Calculated properties

Task: estimate the hybrid DFT (HSE06) result for rhombohedral AgCo (No. 166) (external pressure of 4 GPa).
Answer: theoretical band gap E$_g$ 0.00 eV

Task: estimate the hybrid DFT (HSE06) result for KTlSe3 (Cmc21).
Answer: theoretical band gap E$_g$ 0.99 eV

Task: estimate the DFT (PBEsol) result for cubic CuIrSc$_2$ (No. 225).
Answer: theoretical band gap E$_g$ 0.00 eV

Q: What does MS-B86bl give for TaNbCo3Al3 (P4mm) (-1% biaxial strain in the (001) plane)?
A: The theoretical band gap E$_g$ is 0.00 eV.

Task: estimate the hybrid DFT (HSE06) result for a slab model of the (100) surface of Co$_3$Ru$_2$ (~11 Å slab cut parallel to {211} of the cubic parent structure, with Fe occupying the outermost Ru sites).
Answer: theoretical band gap E$_g$ 0.00 eV

Task: estimate the hybrid DFT (HSE06) result for hexagonal PtPdLa$_2$P$_2$ (No. 187).
Answer: theoretical band gap E$_g$ 0.00 eV

Task: estimate the hybrid DFT (HSE06) result for a (11-20) slab of rhombohedral ZnCuNiY (No. 160) (8.3 Å thick layer).
Answer: theoretical band gap E$_g$ 0.00 eV

Q: What does hybrid DFT (HSE06) give for cubic CeKCs$_2$Br$_6$ (No. 225)?
A: The theoretical band gap E$_g$ is 4.72 eV.

Task: estimate the DFT (r2SCAN) result for orthorhombic TaY$_3$O$_7$ (No. 63) (biaxially strained by -2% in the (010) plane).
Answer: theoretical band gap E$_g$ 3.95 eV

Q: What does DFT (r2SCAN) give for rhombohedral Fe$_3$CrW$_2$ (No. 166)?
A: The theoretical band gap E$_g$ is 0.00 eV.

Q: What does hybrid DFT (HSE06) give for C12H13CuNO3 (P-1)?
A: The theoretical band gap E$_g$ is 2.99 eV.

Task: estimate the hybrid DFT (HSE06) result for AgIn5S8 (C2).
Answer: theoretical band gap E$_g$ 1.60 eV
In the lab, AgIn5S8 (Fd-3m) shows a band gap of 1.8 eV (300 K).

Q: What does DFT (r2SCAN) give for TiMo3C4 (R-3m)?
A: The theoretical band gap E$_g$ is 0.00 eV.

Task: estimate the LAK result for Li2AuSb (F-43m).
Answer: theoretical band gap E$_g$ 0.00 eV

Q: What does an optimally tuned hybrid with spin-orbit coupling give for hexagonal TiBe$_4$PbO$_7$ (No. 186)?
A: The theoretical band gap E$_g$ is 4.63 eV.

Q: What does hybrid DFT (HSE06) give for orthorhombic Al$_4$Ag$_6$Ni$_5$Cu (No. 42)?
A: The theoretical band gap E$_g$ is 0.00 eV.

Task: estimate the hybrid DFT (HSE06) result for tetragonal Bi$_2$Sr$_5$OS (No. 123).
Answer: theoretical band gap E$_g$ 1.47 eV

Task: estimate the DFT (r2SCAN) result for tetragonal Ru$_4$MgSr$_{10}$O$_{20}$ (No. 87).
Answer: theoretical band gap E$_g$ 0.39 eV

Q: What does hybrid DFT (HSE06) give for monoclinic S$_5$I$_2$O$_{18}$ (No. 15)?
A: The theoretical band gap E$_g$ is 4.36 eV.

Task: estimate the DFT (r2SCAN) result for tetragonal NpOSe (No. 129) (+2.4% [100] uniaxial strain, lateral dimensions fixed) (remark: doubtful).
Answer: theoretical band gap E$_g$ 0.00 eV

Q: What does DFT (r2SCAN) give for tetragonal In$_3$HgK (No. 107)?
A: The theoretical band gap E$_g$ is 0.00 eV.

Q: What does hybrid DFT (HSE06) give for LiLuTe2 (P-3m1)?
A: The theoretical band gap E$_g$ is 1.69 eV.

Task: estimate the hybrid DFT (HSE06) result for orthorhombic SnPd$_2$Sb (No. 38).
Answer: theoretical band gap E$_g$ 0.00 eV

Task: estimate the hybrid DFT (HSE06) result for orthorhombic strontium orthosilicate.
Answer: theoretical band gap E$_g$ 6.24 eV

Task: estimate the DFT (LDA) result for rhombohedral Fe$_2$LuLaO$_6$ (No. 155).
Answer: theoretical band gap E$_g$ 0.00 eV

Q: What does evGW0@PBEsol give for trigonal GaIn$_7$Se$_4$S$_4$ (No. 156)?
A: The theoretical band gap E$_g$ is 1.40 eV.

Task: estimate the HLE17 result for tetragonal BiYO$_2$I$_2$ (No. 99) (biaxially strained by +3% in the (001) plane).
Answer: theoretical band gap E$_g$ 2.18 eV

Q: What does DFT (r2SCAN) give for orthorhombic Ni$_4$Ru (No. 71)?
A: The theoretical band gap E$_g$ is 0.00 eV.

Q: What does hybrid DFT (HSE06) give for triclinic RbAuSe$_2$O$_8$ (No. 2)?
A: The theoretical band gap E$_g$ is 3.63 eV.

Q: What does DFT (LDA) give for hexagonal Li$_6$AsP (No. 187) ((1,1) superlattice)?
A: The theoretical band gap E$_g$ is 0.62 eV.

Q: What does evGW@r²SCAN give for SbAs3Se6 (P21/m)?
A: The theoretical band gap E$_g$ is 0.99 eV.

Task: estimate the DFT (r2SCAN) result for monoclinic Zn$_4$Au$_3$Ni$_2$ (No. 12).
Answer: theoretical band gap E$_g$ 0.00 eV